Computed values

[r2SCAN+SOC] ZrCuIn5 (space group #123): cell volume = 152.3 Å³, number of atoms in the cell = 7
[r2SCAN+U+rVV10] NaIn2CrCl6 (space group P21/c): cell volume = 494.8 Å³, number of formula units Z = 2
[r2SCAN] Mg2SiS4 (space group #62): cell volume = 668.9 Å³, number of atoms in the cell = 28, volume per atom = 23.89 Å³
[r2SCAN] ScMgAgSn (space group Pmmm): cell volume = 82.52 Å³, number of formula units Z = 1
[PBE+U] CaMnCO4 (space group #37): cell volume = 840.6 Å³, number of formula units Z = 8, volume per atom = 15.01 Å³
[PET-OMAD-S (machine-learned potential)] AlTaCSi (space group #160): cell volume (hexagonal axes, Z = 3) = 156.1 Å³
[r2SCAN+U] Ba2Ni(PO4)2 (space group #14): cell volume (52 atoms) = 757.1 Å³, volume per atom = 14.56 Å³
[r2SCAN] VMoSb4 (space group #8): cell volume = 257.3 Å³, number of atoms in the cell = 12, volume per atom = 21.44 Å³
[SCAN] TiRuNiAl (space group #216): cell volume = 208.8 Å³, number of formula units Z = 4
[MS-PBEl] NbPt (space group P4/nmm): cell volume (Z = 2) = 65.10 Å³, volume per atom = 16.28 Å³
[PBE] ZnCd2SSe2 (space group #44): cell volume (12 atoms) = 315.4 Å³
[PBEsol] Cu4CdZnSn2S8 (space group #111): cell volume = 321.7 Å³, number of atoms in the cell = 16
[EAM (force field)] WPb2 (space group #180) (remark: doubtful: it relaxed to a cell whose proportions differ from the given one's by over 8%): cell volume (Z = 3) = 233.5 Å³, volume per atom = 25.94 Å³
[PBE] fluorite-type PtIn2: cell volume (12 atoms) = 269.6 Å³
[PBEsol] MgMn2Pt9 (space group #123): cell volume (Z = 1) = 175.5 Å³, volume per atom = 14.63 Å³
[optB88-vdW] PtTeSe (space group #156): cell volume = 72.21 Å³, number of formula units Z = 1